Calculated properties

crystal; symmetry; system; method; result
PuBiLi2S4; P2/m, no. 10; -; r2SCAN shifted to the HSE06 gap; "calculated absorption onset relative to the band gap 0.38 eV; energy at which direct absorption first reaches 10 per micrometre 3.71 eV; direct-transition absorption coefficient α(589 nm) 0.00 per μm; ideal solar conversion efficiency of a 0.5 micron thick PV cell without phonon-assisted absorption 9.2 %"
Sb5O7I; P-62c, no. 190; 121Sb Mössbauer spectrum; r2SCAN+rVV10; mean isomer shift δ with respect to InSb -3.76 mm/s